Simulation summary

rhombohedral Cr2O6ScV [R3, rhombohedral] by GGA-PBEsol (remark: not the ground state) => average volume per atom 10.1 Å^3/atom
orthorhombic Mg3O2Se [Cmc2_1, orthorhombic] by r2SCAN+rVV10 => average volume per atom 15.1 Å^3/atom
trigonal AlBrHgTe [P3m1, trigonal] by r2SCAN+rVV10 => average volume per atom 33.5 Å^3/atom
rhombohedral Cr2NiO6Sn [R3, rhombohedral], (11-20)-plane biaxial strain: -0.75% by GGA-PBEsol => average volume per atom 10.1 Å^3/atom
WNi8 [I4/mmm] by r²SCAN => average volume per atom 10.9 Å^3/atom
tetragonal CaCl4Cs2 [I4/mmm, tetragonal] by PBEsol+D3(BJ) => average volume per atom 32.9 Å^3/atom
orthorhombic Al9Ga2SiZr4 [Pmmm, orthorhombic] by r²SCAN => average volume per atom 17.0 Å^3/atom
monoclinic Ba2In2Rh [C2/m, monoclinic] by r²SCAN => average volume per atom 32.4 Å^3/atom